formula & space group & case & theory & remark & highest zone-center phonon frequency [cm-1] \\
\hline
Ag2MgSiTe4 & I-42m & -2% (100) biaxial strain & MACE-MPA-0 (machine-learned potential) & without LO-TO splitting & 318 \\